First-principles data

Within GGA-PBEsol, the tungsten manganese aluminum boride WMn2AlB4 [No. 47] is found to have a lowest optical phonon at the zone centre (negative if imaginary) of 140.5 cm⁻¹.
Within r2SCAN+rVV10, Tl3Y2PuTe6 [C2/m] is found to have a distance to the next valence band of its spin of 0.20 eV.
Within r2SCAN with spin–orbit coupling, valence-band holes in PbFCl-type CaHCl (remark: The holes are so heavy that they may hop rather than move in bands, which the calculation assumes) is found to have a Seebeck coefficient at 600 K (doping 1e+18 per cm³) of 789 μV/K, a Seebeck coefficient at 600 K (doping 1e+19 per cm³) of 590 μV/K, a Seebeck coefficient at 600 K (doping 1e+20 per cm³) of 392 μV/K and a Seebeck coefficient at 600 K (doping 1e+21 per cm³) of 189 μV/K.
Within r²SCAN, PtSc6P2Se3 [No. 12] is found to have a unscreened plasma energy of free electrons of 2.73 eV, a least unscreened plasma energy over polarisations of 2.15 eV, a lowest plasmon of 1.55 eV, a width of clear window above plasmon of 0.00 eV, a sunlight absorbed by an opaque piece of 58 % and a daylight through a 10 nm film of 54 %.
Within r2SCAN+rVV10 shifted to the HSE06 gap, MgNaSbS3 [No. 11] is found to have a refractive index at long wavelengths of 2.87, an electronic permittivity of 8.22, a refractive index at 589 nm of 3.33, a birefringence at long wavelengths of 0.203, a birefringence at 589 nm of 0.306 and an onset of direct absorption at 1 per μm of 2.19 eV.
the gadolinium tantalum oxide GdTa3O6 [No. 182] was studied in r²SCAN (remark: the magnetic order is undecided), where its net magnetic moment equals 0.70 μB/atom.
the sodium indium tin sulfide Na3In3SnS8 [No. 166] was studied in r²SCAN, where its bulk over shear modulus equals 1.60, its longitudinal sound speed equals 4.62 km/s, its transverse sound speed equals 2.70 km/s, its mean sound speed equals 2.99 km/s, its Debye temperature equals 316 K and its minimum lattice thermal conductivity equals 0.70 W/(m K).
LaHo3S6 [P21/m] was studied in r²SCAN (remark: 4f levels left out), where its energy above hull equals 0.0 meV/atom and its density equals 5.78 g/cm³.
Within r2SCAN+rVV10, the Ta(111)/single-layer Bi2Se3 contact (remark: the sheet didn't stay whole) is found to have a unrelaxed work of separation of 5.90 J/m², a spacing of 0.878 Å, a work function of the contact of 3.92 eV and a change of vacuum level on adding the sheet of 1.26 eV.
Within r²SCAN, Ir2CeB2C [No. 139] is found to have a largest spin moment within a sphere of 0.46 μB.
CaCu2O2 [I41/amd] was studied in r²SCAN, where its strongest Raman line equals 565 cm-1, its strongest Raman line percent of area equals 66, its strongest Raman line efficiency equals 150 ×10⁻⁹ per cm per sr, its total Raman efficiency equals 230 ×10⁻⁹ per cm per sr and its mean electronic permittivity equals 6.05.
kesterite ZnAg2GeSe4 was studied in r²SCAN, where its nearest neighbours (Ge–Se) equals 2.38 Å, its nearest neighbours (Zn–Se) equals 2.45 Å and its nearest neighbours (Ag–Se) equals 2.63 Å.
Within r²SCAN, intermetallic Sr2Mg5Zn12 [No. 166] is found to have an electrons per atom (filled shells, Zn 3d) of 10 and a band centre from the Fermi level (filled shells, Zn 3d) of -7.44 eV.
intermetallic Nb3VMn8 [No. 1] was studied in r²SCAN, where its mean Bader charge (Nb) equals 0.63 e, its mean Bader charge (V) equals 0.73 e and its mean Bader charge (Mn) equals -0.33 e.
Ca4TbO(BO3)3 [Cm] was studied in r²SCAN, where its largest shear thickness coupling k2 equals 7.8 %, its largest clamped film e31f equals 0.73 C/m² and its largest harvesting figure equals 5.6 GPa.
beta-TiAl2O5 [No. 63] (uniaxial ε_[010] = +2.4%, ε⊥ = 0) was studied in r²SCAN (remark: without LO-TO splitting), where its highest zone-center phonon frequency equals 864 cm-1.
TiIrAuCu [Pmmm] was studied in HSE (remark: doubtful: it includes the strain energy of another functional's geometry), where its formation energy equals -0.34 eV/atom.
Within r2SCAN+rVV10, WC(10-10) grown on GeSe(100), lattice match 2 (remark: this method failed a lab check: work of separation) is found to have a work of separation of 1.25 J/m².
CsClF2 [No. 194] was studied in WC, where its mean electron effective mass equals 1.48 m_e.
Within r2SCAN+rVV10 shifted to the HSE06 gap, C13H22B2N2Zn [No. 2] is found to have a refractive index at long wavelengths of 1.74, an electronic permittivity of 3.01, a refractive index at 589 nm of 1.77, a birefringence at long wavelengths of 0.156, a birefringence at 589 nm of 0.171 and a Abbe number of 29.
the potassium rhodium uranium selenide K2Rh2USe6 [No. 12] was studied in r2SCAN+rVV10, where its mean electron effective mass equals 1.50 m_e.
Within r²SCAN, the copper chromium selenide Cu3CrSe4 [No. 215] is found to have a mean phonon frequency (Cu) of 138 cm-1, a mean phonon frequency (Cr) of 258 cm-1 and a mean phonon frequency (Se) of 158 cm-1.
the francium sodium cerium bromide Fr2NaCeBr6 [No. 225] was studied in r2SCAN+U, where its net magnetic moment equals 0.10 μB/atom.
Within r²SCAN, the 119Sn Mössbauer resonance in intermetallic Pt6GaSn [No. 121] is found to have an isomer shift against CaSnO3 or SnO2 (Sn) of 1.38 mm/s, a quadrupole splitting (Sn) of 0.07 mm/s, a field gradient Vzz (Sn) of -0.88 ×10²¹ V/m² and a field gradient's asymmetry (Sn) of 0.00.
Within r2SCAN+rVV10 with HSE06 band edges, Pnma YAlO3(100) on P2/c InNbO4(110) is found to have a valence offset (film less substrate) of 0.00494 eV and a conduction offset (film less substrate) of 2.49 eV.
Within r²SCAN, the barium calcium beryllium antimonide BaCaBeSb2 [No. 36] (-1.6% equibiaxial strain in (100)) is found to have a lowest optical phonon at the zone centre (negative if imaginary) of 55.14 cm⁻¹.
the silver copper indium telluride AgCuIn2Te4 [No. 121] (+1% equibiaxial strain in (001)) was studied in optB88-vdW, where its computed band gap equals 0.00 eV.
AuSbS2 [C2/c] was studied in r2SCAN+rVV10 and r2SCAN, where its strongest infrared line equals 257 cm-1, its strongest infrared line's intensity equals 141 km/mol, its total infrared intensity equals 653 km/mol and its highest polar longitudinal frequency equals 347 cm-1.
Within vdW-DF3-opt1, intermetallic VPtGa [No. 216] is found to have a lowest optical phonon at the zone centre (negative if imaginary) of 202.4 cm⁻¹.
Within r²SCAN, ZnAg2GeSe3Te [No. 40] is found to have a density of 5.660 g/cm³, a mean distance to the nearest neighbour of 2.478 Å, a lattice constant a of 8.157 Å, a lattice constant b of 8.172 Å and a lattice constant c of 12.64 Å.
Within r²SCAN, intermetallic LaRuZn2 [No. 15] is found to have a mean Bader charge (La) of 1.26 e, a mean Bader charge (Ru) of -0.91 e and a mean Bader charge (Zn) of -0.18 e.
Within r²SCAN, CaGaO(BO3) [Ccc2] is found to have a formation energy of -2.71 eV/atom.